Calculated properties

1. CuAl2 (I4/mmm): MACE-MPA-0 (machine-learned potential) unit-cell volume (Z = 2) 87.59 Å³
2. tetragonal Mn₃NNi (P4/mmm): r2SCAN meta-GGA unit-cell volume 59.10 Å³, number of atoms in the cell 5, volume per atom 11.82 Å³
3. monoclinic Li₂SeSnTe₃Zn (Cm): HSE06 hybrid DFT unit-cell volume (16 atoms) 470.2 Å³
4. orthorhombic Hg₄MgS₄Te (Imm2): BEEF-vdW unit-cell volume 573.5 Å³, number of formula units Z 2
5. cubic LuRh₂Y (Fm-3m): r2SCAN meta-GGA unit-cell volume (Z = 4) 307.5 Å³, volume per atom 19.22 Å³
6. La2NiSb (Pnma): r²SCAN+rVV10 unit-cell volume (16 atoms) 441.3 Å³, volume per atom 27.58 Å³
7. tetragonal F₆NaTa (P4₂/mcm): PET-MAD-S 1.6 (machine-learned potential) unit-cell volume 218.4 Å³, number of formula units Z 2
8. orthorhombic AlTi₂Zr (Amm2): r2SCAN meta-GGA unit-cell volume (16 atoms) 291.4 Å³